Simulation summary

ordered W0.5Mo1.5Ta [#35]; EAM (force field); volume of the conventional unit cell: 196.6 Å³; number of atoms in the cell: 12
Sc1 Zn3 Zr1 [#63]; PET-OMat-S (machine-learned potential); conventional cell volume (20 atoms): 363.0 Å³
Ba1 Cu2 F8 [#5]; DFT-r2SCAN; cell volume V (Z = 2): 329.6 Å³
Au6 In2 Sb1 Sn1 [#25]; DFT-PBEsol; unit-cell volume: 207.2 Å³; number of formula units Z: 1; volume per atom: 20.72 Å³
Cd1 O4 Sn3 [#166]; DFT-PBEsol; conventional cell volume (hexagonal axes, Z = 6): 733.0 Å³; volume per atom: 15.27 Å³
Cu8 Li5 Zn1 [#12]; PET-MAD-S 1.6 (machine-learned potential); volume of the unit cell: 336.8 Å³; number of formula units Z: 2; volume per atom: 12.03 Å³
Ba1 Bi1 Rh1 Sb1 [#129]; r2SCAN+rVV10; unit-cell volume: 237.8 Å³; number of atoms in the cell: 8
body-centered cubic gold; DFT-PBE (remark: doubtful); cell volume (2 atoms): 36.07 Å³
Ge1 Ni1 O6 W1 [#1]; r2SCAN+U; volume of the unit cell: 106.2 Å³; number of atoms in the cell: 9
CoSe [P63/mmc]; DFT-PBEsol; cell volume V: 55.99 Å³; number of formula units Z: 2
AgBiO3 [R-3]; DFT-PBE; cell volume V (hexagonal axes): 460.8 Å³; number of atoms in the cell: 30; volume per atom: 15.36 Å³
Ag2AuIn6 [I4/mmm]; DFT-r2SCAN; cell volume V (Z = 2): 431.1 Å³
Cr2 Nb1 W1 [#225]; DFT-PBEsol; volume of the conventional unit cell: 221.5 Å³; number of atoms in the cell: 16; volume per atom: 13.84 Å³
MgZn2Ge3 [Cmmm]; DFT-HSE06; cell volume (Z = 2): 214.3 Å³
Cs1 Dy1 O8 W2 [#15]; r2SCAN+rVV10; volume of the conventional unit cell: 648.5 Å³; number of atoms in the cell: 48
As3 Ba2 Mo3 [#187]; r2SCAN+rVV10; conventional cell volume: 383.0 Å³; number of atoms in the cell: 16
Y2AsTe [R-3m]; DFT-r2SCAN; volume of the unit cell (hexagonal axes): 323.8 Å³; number of atoms in the cell: 12; volume per atom: 26.98 Å³
K1 S4 Tl2 V1 [#31]; r2SCAN+rVV10; unit cell volume: 477.9 Å³; number of atoms in the cell: 16; volume per atom: 29.87 Å³
AlB2-type niobium diboride; rev-vdW-DF2; unit-cell volume: 27.90 Å³; number of formula units Z: 1; volume per atom: 9.301 Å³
copper gallium telluride [#43]; DFT-r2SCAN; conventional cell volume (Z = 8): 874.9 Å³; volume per atom: 27.34 Å³
Mo1 Ru3 Si4 [#146]; DFT-PBEsol; volume of the unit cell (hexagonal axes, 24 atoms): 315.9 Å³
MgMnS2 [C2/m]; DFT-PBE; cell volume: 141.0 Å³; number of formula units Z: 2
Au1 Mn1 O2 [#166]; DFT-PBEsol; unit cell volume (hexagonal axes): 145.8 Å³; number of formula units Z: 3; volume per atom: 12.15 Å³
Ba2 Cd1 O6 Se1 [#225]; DFT-r2SCAN; unit-cell volume: 548.3 Å³; number of formula units Z: 4